Simulation summary

1. WSc<sub>2</sub>O<sub>5</sub> in Pnnm: DFT (r2SCAN) magnetic moment per atom 0.0 μB per atom
2. dolomite-type BaTi(BO3)2 in R-3: DFT (r2SCAN) specific heat capacity at constant volume c<sub>V</sub> (T = 298 K) 0.532 kJ/(kg K)
3. Ag2HfTe3 in P21/m: r²SCAN+rVV10 elastic constant C<sub>44</sub> 18.6 GPa, elastic constant C<sub>55</sub> 13.6 GPa, elastic constant C<sub>66</sub> 12.3 GPa, elastic constant C<sub>15</sub> 4.1 GPa, elastic constant C<sub>25</sub> 7.8 GPa, elastic constant C<sub>35</sub> 10.4 GPa
4. Zr<sub>3</sub>O<sub>5</sub>Se in Pmmn: r²SCAN+rVV10 modulus of elasticity in shear 68 GPa, modulus of elasticity in tension 167 GPa
5. spinel Zr<sub>3</sub>N<sub>4</sub>, free carriers (electrons): HSE06 + SOC thermoelectric power at room temperature and a carrier density of 1e+18 cm⁻³ -424 μV/K, thermoelectric power at room temperature and a carrier density of 1e+19 cm⁻³ -231 μV/K, thermoelectric power at room temperature and a carrier density of 1e+20 cm⁻³ -82 μV/K
6. RuPdGaAl in Pmmm: DFT (r2SCAN) nearest-neighbour Pd–Al distance 2.61 angstrom, nearest-neighbour Ru–Ga distance 2.61 angstrom
7. GaAlP<sub>2</sub>O<sub>8</sub> in C2: DFT (r2SCAN) optical dielectric constant 2.30, ionic permittivity 1.95, refraction index 1.52, birefringence magnitude 0.008, normal-incidence reflectivity from ε<sub>∞</sub> 0.042, electronic polarisability 12.4 Å³ per formula unit
8. CsScTe2 in P63/mmc: hybrid DFT (HSE06) lowest zone-center optical phonon frequency (negative if imaginary) 29.31 cm-1